With r2SCAN, we obtain for AuFeZr₃ [No. 69] a states at the Fermi level per eV per atom of its element (Zr 4d) of 1.02, a states at the Fermi level per eV per atom of its element (Fe 3d) of 0.53 and a states at the Fermi level per eV per atom of its element (Au 5d) of 0.13.

Calculations on Cd₂HgSeS₂ [No. 156] with r2SCAN+rVV10 yield an energy of formation of -0.58 eV per atom.

Calculations on C₄H₁₁NO₂S [No. 31] (+3.38% shear, axes [100] and [001]) with evGW0@r2SCAN yield a calculated band gap of 9.33 eV.

Calculations on PtBa₄I₃ [No. 13] with r2SCAN+rVV10 yield an energy of formation of -1.44 eV per atom.